First-principles data

Ta2NbWCo2 (space group Fmm2); MACE-MPA-0 (machine-learned potential); volume 15.2 A^3/atom
monoclinic Ba2CaCuSb2F14 (space group C2/c); r2SCAN; volume 15.5 A^3/atom